r²SCAN run on orthorhombic Zn4Mg4Ca3 (Immm) (remark: metallic, and in good metals electrons carry most of the heat) finished: bulk over shear modulus = 2.38, longitudinal sound speed = 4.48 km/s, transverse sound speed = 2.32 km/s, mean sound speed = 2.60 km/s, Debye temperature = 270 K, minimum lattice thermal conductivity = 0.62 W/(m K)
r²SCAN+rVV10 run on tetragonal cadmium indium telluride (I-42m) finished: electron mass (in the ab plane) = 0.13 m_e, electron mass (along c) = 0.16 m_e; vs lab value: CdIn2Te4 (I-4): electron mass = 0.15 m_e (approximate, thermoelectric power), electron mass = 0.15 m_e (approximate, nearly independent of composition across the CdIn2Se4-CdIn2Te4 alloys, thermoelectric power)
r²SCAN+U run on Sr2CrO4 (P21/c) finished: electrons per atom (filled shells, Cr 3d) = 4.0, band centre from the valence band top (filled shells, Cr 3d) = -3.71 eV, electrons per atom (filled shells, O 2p) = 5.1, band centre from the valence band top (filled shells, O 2p) = -3.58 eV
EAM (force field) run on tetragonal Cu2Ti3 (I4/mmm) (remark: without LO-TO splitting) finished: top optical phonon = 285 cm-1
r²SCAN+rVV10 run on trigonal Ca3Te2S (P-3m1), at 300 K finished: frequency below which heat is carried in 100 nm grains (50%) = 67 cm-1, frequency below which heat is carried in 100 nm grains (90%) = 163 cm-1
GGA-PBEsol run on SrCa5O6 (C2/m) finished: volume = 14.1 Å³/atom
r²SCAN run on tetragonal CuBa2TeO6 (I4/mmm) finished: rms displacement at 298 K (O, c) = 0.103 Å, rms displacement at 298 K (O, perpendicular to c) = 0.091 Å
r²SCAN+rVV10 run on rhombohedral InNaSe2 (R-3m) finished: energy of formation = -1.02 eV/atom
r²SCAN run on monoclinic Ga2Cu2TeS3 (C2) finished: rms displacement along one axis (Te, 0 K) = 3.7 pm, rms displacement along one axis (Te, 300 K) = 9.0 pm
r²SCAN run on rhombohedral OsCa3LiO6 (R-3c), at 300 K finished: lattice thermal conductivity within one 100 nm grain (a) = 2.2 W/(m K), lattice thermal conductivity within one 100 nm grain (b) = 2.2 W/(m K), lattice thermal conductivity within one 100 nm grain (c) = 2.8 W/(m K)
r²SCAN with HSE06 band edges run on M-type LuTaO4 (C2/c), interstitial Ta, in the growth that favours it most finished: formation energy with Fermi level at valence band top (charge +5) = -12.69 eV, formation energy with Fermi level at valence band top (charge +4) = -9.24 eV, formation energy with Fermi level at valence band top (charge +3) = -6.32 eV, formation energy with Fermi level at valence band top (charge +2) = -2.79 eV, formation energy with Fermi level at valence band top (charge 0) = 5.11 eV
r²SCAN+U run on Ni0.25Zn0.75WO4 (P2/c), random alloy finished: mixing energy = 0.5 meV/atom, interaction parameter = 0.016 eV per shared site, net spin moment = 0.00 μB/atom, density = 7.91 g/cm³, volume above Vegard's law = 0.0 %